Crystal & Space group & Functional & Unit cell volume [Å³] & Number of atoms in the cell & Volume per atom [Å³] \\
\hline
TaVO₅ & #6 & DFT-PBE & 90.95 & 7 & 12.99 \\